Simulation summary

Mo<sub>2</sub>AlC MAX phase by DFT-r2SCAN -> states at the Fermi level 0.43 per eV per atom